DFT results

* CaZn3BiSb2Te (P-3m1): DFT (r2SCAN) magnetic moment 0.00 μB per formula unit
* Sr12Pd12Ag12Zn8Ga (Pm-3m): DFT (r2SCAN) total spin moment 0.00 μB/formula unit
* LiBaPuS3 (P21/m): r2SCAN+rVV10 total magnetic moment 5.00 μB per formula unit
* L12 LuPt3 (Pm-3m): DFT (r2SCAN) magnetic moment 0.00 μB/formula unit
* CdNi2GeO5 (P4/nmm): PBE+U total magnetic moment 0.00 μB/formula unit
* LaNi5Sn (P63/mmc): DFT (PBE) net moment 0.03 μB/formula unit
* Hf3TiN4 (R-3m): DFT (PBEsol) total spin moment per formula unit 0.00 μB
* In6Sn5 (I4/mmm): DFT (PBEsol) total magnetic moment 0.00 μB/formula unit